Simulation summary

| compound | space group | system | method | theoretical band-gap energy [eV] | lab value |
|---|---|---|---|---|---|
| tetragonal ordered AlAs$_{0.5}$P$_{0.5}$ | P$\bar{4}$m2 | - | GW (G₀W₀@PBE) | 1.83 | - |
| rhombohedral ordered Sn$_{0.5}$Ge$_{2.5}$N$_4$ | R$\bar{3}$m | -2.4% biaxial strain parallel to (11$\bar{2}$0) | HSE06@PBE | 2.67 | - |
| rhombohedral MgNi$_6$O$_7$ | R$\bar{3}$ | - | r2SCAN+rVV10 | 2.53 | - |
| NiAs-type BaO | P6$_3$/mmc | - | PBE+D3(BJ) | 2.45 | BaO (Fm-3m): band gap = 4.2 eV (single crystal) |